Compound  Symmetry  Method  Remark  Result
tetragonal Sn2TiZrSe2  P4mm, tetragonal  DFT (r2SCAN)  -  unit-cell volume 127.5 Å³; number of formula units Z 1
rhombohedral Al3CrHg2O8  R-3m, rhombohedral  PET-OMat-S (machine-learned potential)  -  unit cell volume (hexagonal axes) 481.0 Å³; number of atoms in the cell 42
cubic HfTl2Cl6  Fm-3m, cubic  HSEsol  -  cell volume V (Z = 4) 982.4 Å³
rhombohedral GaScO3  R3c, rhombohedral  DFT (PBEsol)  -  conventional cell volume (hexagonal axes, 30 atoms) 318.5 Å³
PdZnAgCu  P4mm  r²SCAN+D3(BJ)-ATM+SOC  -  unit cell volume (Z = 1) 56.42 Å³; volume per atom 14.10 Å³
monoclinic NiTiZr2Si4  Pm, monoclinic  DFT (PBEsol)  -  cell volume V 124.7 Å³; number of formula units Z 1
RbScTe4  P4/nbm  r²SCAN+rVV10  -  conventional cell volume (Z = 2) 396.5 Å³
YFe2  Fd-3m  MS-B86bl  doubtful  volume of the unit cell (Z = 8) 388.8 Å³